Calculated properties

1. Cd24Zn7NiO32 [Cm]: r2SCAN volume of the unit cell 1920 Å³, number of atoms in the cell 128
2. Sb2Te3 [R-3m]: MACE-MPA-0+D3(BJ) (machine-learned potential) volume of the unit cell (hexagonal axes, Z = 3) 472.9 Å³, volume per atom 31.53 Å³
3. In2BP3O12 [P6_3/m]: optB86b-vdW volume of the unit cell (Z = 2) 454.0 Å³, volume per atom 12.61 Å³
4. NbSi3C2Ge2 [Amm2]: PET-MAD-S 1.6 (machine-learned potential) (remark: doubtful: it relaxed to a cell whose proportions differ from the given one's by over 8%) volume of the unit cell 251.1 Å³, number of atoms in the cell 16, volume per atom 15.70 Å³
5. HfPtZn2 [F-43m]: r2SCAN volume of the unit cell (Z = 4) 253.9 Å³
6. KEuPSe4 [P21/m]: vdW-DF2 volume of the unit cell 445.3 Å³, number of formula units Z 2
7. Ta2Co2AlAs [Pmn21]: PBEsol volume of the unit cell (12 atoms) 182.3 Å³
8. Pb3Hg2ZnTe6 [P3m1]: PBE volume of the unit cell 483.9 Å³, number of atoms in the cell 12
9. rock-salt ScS [Fm-3m]: r2SCAN volume of the unit cell (Z = 4) 141.3 Å³
10. CdZnSiGeAs4 [I-4]: HSE06 volume of the unit cell 374.3 Å³, number of atoms in the cell 16, volume per atom 23.39 Å³
11. Ca4NAsTe [Cmcm]: r2SCAN volume of the unit cell 689.7 Å³, number of atoms in the cell 28
12. WSCl2 [C2/m]: r2SCAN+U+rVV10 volume of the unit cell (16 atoms) 381.9 Å³, volume per atom 23.87 Å³
13. Ba2RuPbO6 [P4/mmm]: PBEsol volume of the unit cell 146.5 Å³, number of formula units Z 1
14. Ge3TeSe2 [P3m1]: HSE06+D3 volume of the unit cell (6 atoms) 146.9 Å³
15. InTi15O32 [P-4m2]: r2SCANh volume of the unit cell 553.4 Å³, number of atoms in the cell 48
16. Tb2PtAuZn2 [Pmc2_1]: PBE volume of the unit cell (12 atoms) 243.7 Å³
17. InAl3As4 [P-43m]: GFN1-xTB (tight binding) volume of the unit cell 181.1 Å³, number of atoms in the cell 8
18. MgAg2GeS4 [I-42m]: LDA volume of the unit cell (Z = 2) 338.4 Å³, volume per atom 21.15 Å³
19. InGaSTe [Pm]: PBEsol volume of the unit cell 206.3 Å³, number of formula units Z 2
20. BaAg2SiTe4 [I-42m]: r2SCAN+rVV10 volume of the unit cell (Z = 2) 503.7 Å³
21. Bi2Mo3O12 [Pba2]: r2SCAN volume of the unit cell (Z = 4) 1195 Å³, volume per atom 17.57 Å³
22. Rh4P4Se3S [R3]: HSE06 volume of the unit cell (hexagonal axes) 569.1 Å³, number of atoms in the cell 36
23. RuCoNi [C2/m]: MACE-MPA-0 (machine-learned potential) volume of the unit cell 144.5 Å³, number of atoms in the cell 12, volume per atom 12.04 Å³
24. ZrTi2O [Cmmm]: r2SCAN volume of the unit cell 118.4 Å³, number of atoms in the cell 8
25. ZrTaPtGe2 [Cm]: PBEsol volume of the unit cell 337.5 Å³, number of atoms in the cell 20
26. Pb2Lu2ZnW2O12 [R-3]: MACE-MPA-0+D3(BJ) (machine-learned potential) volume of the unit cell (hexagonal axes, Z = 3) 721.1 Å³, volume per atom 12.65 Å³
27. LiAl(CN2)2 [Pbcn]: r2SCAN volume of the unit cell (Z = 4) 315.5 Å³, volume per atom 9.860 Å³
28. RuSi3O8 [Immm]: PBEsol volume of the unit cell (24 atoms) 204.8 Å³
29. Tb3ZrP4 [Cmmm]: HSE06 volume of the unit cell (Z = 2) 345.7 Å³
30. Hf2Co2SnTe [P-4m2]: r2SCAN+rVV10 volume of the unit cell 108.8 Å³, number of formula units Z 1, volume per atom 18.14 Å³
31. blythite (Mn5Si3O12): SCAN volume of the unit cell (160 atoms) 1640 Å³
32. Mg3As2Te2Se4 [R-3m]: r2SCAN+rVV10 volume of the unit cell (hexagonal axes, Z = 3) 772.2 Å³